{"compound": "cesium trichlorochromate(II)", "space_group": "C2/c, No. 15", "system": "Cl 2p3/2 core level", "method": "r2SCAN+U", "binding energy from the valence band top [eV]": 200.71}
{"compound": "silver metagermanate", "space_group": "P212121, No. 19", "system": "Ge 3d5/2 core level", "method": "HSE06", "binding energy from the valence band top [eV]": 29.61}
{"compound": "Mg2In2Se5", "space_group": "P-3m1, No. 164", "system": "Se 3d5/2 core level", "method": "HSE06", "binding energy from the valence band top [eV]": 52.50}
{"compound": "InAl2Sb3", "space_group": "Cc", "system": "Sb 3d core level, reference: antimony, in space group 166", "method": "r2SCAN", "binding energy from the valence band top [eV]": 527.40, "binding energy shift [eV]": -0.80, "initial state part of the shift [eV]": -1.28, "screening part of the shift [eV]": 0.48}
{"compound": "ordered In0.25Al0.75N", "space_group": "Cm, No. 8", "system": "N 1s core level", "method": "HSE06", "binding energy from the valence band top [eV]": 394.24}
{"compound": "ordered InAs0.75P0.25", "space_group": "P-43m, No. 215", "system": "As 3d core level, reference: arsenic, in space group 166", "method": "r2SCAN", "binding energy from the valence band top [eV]": 40.11, "binding energy shift [eV]": -1.59, "initial state part of the shift [eV]": -1.77, "screening part of the shift [eV]": 0.18}
{"compound": "spinel nickel orthogermanate", "system": "Ge 3d5/2 core level", "method": "r2SCAN+U", "binding energy from the valence band top [eV]": 30.66}
{"compound": "3R beta-CuSCN", "space_group": "R3m", "system": "C 1s core level", "method": "HSE06", "binding energy from the valence band top [eV]": 285.13}
{"compound": "ScGa3N4", "space_group": "Cm", "system": "Ga 2p3/2 core level", "method": "HSE06", "binding energy from the valence band top [eV]": 1112.08}
{"compound": "CuSc5Se8", "space_group": "F-43m, No. 216", "system": "Sc 2p core level, reference: scandium, in space group 194", "method": "r2SCAN", "binding energy from the valence band top [eV]": 399.71, "binding energy shift [eV]": 1.41, "initial state part of the shift [eV]": 0.47, "screening part of the shift [eV]": 0.94}
{"compound": "alpha-BaCu2S2", "system": "Cu 2p3/2 core level", "method": "HSE06", "binding energy from the valence band top [eV]": 930.02}
{"compound": "ordered ZnSn0.5Si0.5As2", "space_group": "I-4, No. 82", "system": "Zn 2p core level, reference: zinc, in space group 194", "method": "r2SCAN", "binding energy from the valence band top [eV]": 1021.42, "binding energy shift [eV]": -0.38, "initial state part of the shift [eV]": -1.00, "screening part of the shift [eV]": 0.61}
{"compound": "AgCdInS3", "space_group": "Cm, No. 8", "system": "S 2p core level, reference: 2H-TaS2, in space group 194", "method": "r2SCAN", "binding energy from the valence band top [eV]": 161.47, "binding energy shift [eV]": 0.66, "initial state part of the shift [eV]": 0.18, "screening part of the shift [eV]": 0.48}
{"compound": "BiGaTeCl4", "space_group": "I-4", "system": "Ga 2p3/2 core level", "method": "HSE06", "binding energy from the valence band top [eV]": 1114.04}
{"compound": "Sr3ZnIrO6", "space_group": "C2/c, No. 15", "system": "Sr 3d5/2 core level", "method": "HSE06", "binding energy from the valence band top [eV]": 130.79}
{"compound": "YInO3", "space_group": "P63cm", "system": "In 3d5/2 core level", "method": "HSE06", "binding energy from the valence band top [eV]": 439.46}
{"compound": "BaPdF4", "space_group": "I4/mcm, No. 140", "system": "Ba 3d5/2 core level", "method": "HSE06", "binding energy from the valence band top [eV]": 773.89}
{"compound": "lead chloroiodide", "space_group": "Pnma, No. 62", "system": "I 3d core level, reference: PbI2, in space group 164", "method": "r2SCAN", "binding energy from the valence band top [eV]": 617.10, "binding energy shift [eV]": -0.60, "initial state part of the shift [eV]": -0.56, "screening part of the shift [eV]": -0.04}
{"compound": "aluminium tetraoxycarbide", "space_group": "Cmc21, No. 36", "system": "O 1s core level", "method": "HSE06", "binding energy from the valence band top [eV]": 528.29}
{"compound": "barium divanadate", "space_group": "P-1, No. 2", "system": "V 2p core level, reference: vanadium, in space group 229", "method": "r2SCAN", "binding energy from the valence band top [eV]": 514.18, "binding energy shift [eV]": 2.08, "initial state part of the shift [eV]": -0.23, "screening part of the shift [eV]": 2.31}
{"compound": "chalcopyrite cadmium silicon diarsenide", "system": "Si 2p3/2 core level", "method": "HSE06", "binding energy from the valence band top [eV]": 99.87}